First-principles data

* HfSiO₄ (space group I4₁/amd, No. 141), H–Ti defect pair (Hᵢ–Ti_Hf): HSE binding energy (positive if they attract) (Fermi level at the valence band's top) 0.15 eV, binding energy (positive if they attract) (Fermi level at mid-gap) 0.54 eV, binding energy (positive if they attract) (Fermi level at the conduction band's bottom) -0.46 eV, binding energy (positive if they attract) (between neutral defects) 3.02 eV
* La₃GeS₆ (space group Cmc2₁, No. 36): r²SCAN+rVV10 hole mass (along a) 2.9 m_e, hole mass (along c) 3.5 m_e, hole mass (along b) 12 m_e
* Sr₂Gd₂Ge₂O (space group I4/mmm, No. 139): r²SCAN electrons per atom (filled shells, Gd 5d) 1.8, band centre from the Fermi level (filled shells, Gd 5d) -2.96 eV, electrons per atom (filled shells, Gd 4f) 7.1, band centre from the Fermi level (filled shells, Gd 4f) -5.40 eV, electrons per atom (filled shells, Ge 4s) 1.5, band centre from the Fermi level (filled shells, Ge 4s) -7.72 eV
* La2NiSi3 (space group Fmmm): r²SCAN resistivity times mean free path along worst axis 24.8 ×10⁻¹⁶ Ω m²
* TlSe-type KInS₂: r²SCAN + SOC valence spin splitting 0.00 meV, valence spin splitting coefficient α 0.00 eV Å, conduction spin splitting 0.00 meV, conduction spin splitting coefficient α 0.00 eV Å
* CrTiV₂O₁₀ (space group P4̄m2, No. 115): r²SCAN+rVV10 shifted to the HSE06 gap refractive index at 589 nm (across c) 2.57, refractive index at 589 nm (along c) 2.31
* Ca2CoTaO6 (space group P21/m): r²SCAN+U shifted to the HSE06 gap refractive index at long wavelengths 2.18, electronic permittivity 4.75, refractive index at 589 nm 2.29, birefringence at long wavelengths 0.172, birefringence at 589 nm 0.265, Abbe number 12
* Zr2O(PO4)2 (space group Cmce): r²SCAN highest mode slope 8.0 cm-1/GPa, highest mode Gruneisen parameter 0.98, least Gruneisen parameter of modes from 50 cm-1 -25.8, bulk modulus 159 GPa
* AlGe₅Bi₂ (space group Cm, No. 8): r²SCAN+rVV10 density 6.58 g/cm³, energy above competing phases 50 meV/atom, cohesive energy 3.59 eV/atom, states at Fermi level 0.10 per eV per atom
* LaTa2NbN6 (space group C2/m): r²SCAN volume 13.6 Å³ per atom
* SrRh₁₂Si₆ (space group R3̄m, No. 166): r²SCAN reflectance (450 nm) 48 %, reflectance (550 nm) 51 %, reflectance (633 nm) 50 %, reflectance (650 nm) 50 %
* BaCu₄O₅ (space group C2/m, No. 12): r²SCAN volume 13.0 Å³ per atom
* Ag₂Al₂TeS₃ (space group C2, No. 5): r²SCAN (remark: signs depend on the cell's orientation) Pockels coefficient (r12) -0.72 pm/V, Pockels coefficient (r61) -0.27 pm/V
* Mg₂Al₄Si₅O₁₈ (space group Cccm, No. 66), Mg antisite on the Al site, Wyckoff position 8k (0.25, 0.25, 0.25): r²SCAN with HSE06 band edges (remark: further charges may be stable) unpaired electrons (charge 0) 1, unpaired electrons (charge -1) 0.00
* SrPd₂Ge₂ (space group I4/mmm, No. 139): r²SCAN+rVV10 density 7.56 g/cm³, energy above competing phases -33 meV/atom, cohesive energy 4.53 eV/atom, states at Fermi level 0.54 per eV per atom
* Ba₂NaIn (space group Fm3̄m, No. 225): HSE lowest optical phonon at the zone centre (negative if imaginary) 34.11 cm⁻¹
* CdGa2O4 (space group P-42m): GGA-PBEsol lowest optical phonon at the zone centre (negative if imaginary) 85.39 cm⁻¹, mean electronic relative permittivity 4.021, long-wavelength refractive index (mean over directions) 2.005
* hexagonal BeO(112̄0)/cubic GaSb(110) heterojunction: r²SCAN+rVV10 with HSE06 band edges valence offset (film less substrate) -3.91 eV, conduction offset (film less substrate) 5.07 eV
* VO₂ (space group P1, No. 1): r²SCAN+U mean Bader charge (V) 2.21 e, mean Bader charge (O) -1.11 e
* Cs2SnAs2O6 (space group P-3m1): r²SCAN electron mass (in the ab plane) 0.39 m_e, electron mass (along c) 5.0 m_e
* Hg₂Cd₂ZnSe₅ (space group I4̄m2, No. 119): GW (G0W0 from HSE06) calculated least direct gap 1.06 eV, quasiparticle weight at valence top 0.75, quasiparticle weight at conduction bottom 0.78, calculated band gap with spin-orbit coupling 0.97 eV, calculated least direct gap with spin-orbit coupling 0.97 eV
* Ca₃GaN₃ (space group P6₃/m, No. 176), T/K = 600: r²SCAN cubic forces at classical thermal displacements percent of harmonic 24, four phonon percent of heat carrying phonons scattering 7, tunnelling percent of conductivity 10
* CaAuSi (space group P6₃/mmc, No. 194): r²SCAN permittivity at 633 nm (ε1) -7.4, permittivity at 633 nm (ε2) 9.6
* Ag2In2GeS6 (space group Cc), at 300 K: r²SCAN frequency below which heat is carried (50%) 19 cm-1, frequency below which heat is carried (90%) 59 cm-1